Calculated properties

Q: What does r2SCAN give for Zr3Ge2Sn (P3m1)?
A: The unit cell volume is 283.4 Å³, the number of atoms in the cell is 12 and the volume per atom is 23.61 Å³.

Task: estimate the PBE result for ZrTi₃O₈ (I4̄2m).
Answer: unit-cell volume 253.5 Å³, number of atoms in the cell 24 and volume per atom 10.56 Å³

Task: estimate the r2SCAN result for Cs2Li2ZnF6 (R-3m).
Answer: cell volume V (hexagonal axes, Z = 3) 529.3 Å³

Q: What does LDA give for BTO (Amm2)?
A: The unit cell volume (10 atoms) is 123.5 Å³.